Calculations on ordered Na0.5Li0.5H in P4/mmm with PET-MAD-S 1.6+D3(BJ) (machine-learned potential) yield a unit-cell volume (4 atoms) of 42.47 Å³ and a volume per atom of 10.62 Å³.